[r2SCAN+U+rVV10] CrVO2Br2 in Pmm2: calculated Eg (direct) = 1.00 eV
[DFT-HSE06] LuAgS2 in I4_1/amd: calculated Eg (direct) = 3.50 eV, calculated electronic band gap Eg with SOC included = 1.74 eV
[DFT-HSE06] MoB2O6 in C2: calculated Eg (direct) = 4.30 eV, calculated electronic band gap Eg with SOC included = 4.18 eV
[DFT-HSE06] BaLaAuTe2S in Cmcm: calculated Eg (direct) = 1.71 eV, calculated electronic band gap Eg with SOC included = 1.32 eV, calculated smallest direct gap including spin–orbit coupling (SOC) = 1.58 eV
[r2SCAN+rVV10] manganese disulphide in P-3m1: calculated Eg (direct) = 0.63 eV
[DFT-HSE06] CsYCoCl6 in C2: calculated Eg (direct) = 4.68 eV
[DFT-HSE06] Rb2VTeSe2 in C2/m: calculated Eg (direct) = 1.97 eV, calculated electronic band gap Eg with SOC included = 1.89 eV
[DFT-r2SCAN] GaVO4 in I-4: calculated Eg (direct) = 4.03 eV
[r2SCAN+rVV10] Tl2NbBr6 in P21/c: calculated Eg (direct) = 0.41 eV, calculated electronic band gap Eg with SOC included = 0.20 eV
[DFT-HSE06] Rb3Sc2USe6 in C2/m: calculated Eg (direct) = 0.96 eV
[r2SCAN+rVV10] Ba4TiAs4 in P-43n: calculated Eg (direct) = 1.28 eV
[DFT-HSE06] InAlSb2 in I-42d: calculated Eg (direct) = 1.26 eV, ρ = 5.00 g/cm^3, energy relative to competing phases = 2 meV atom⁻¹